We ran DFT-r2SCAN on VF<sub>4</sub> [P2<sub>1</sub>/c] and found that its calculated bandgap is 1.54 eV.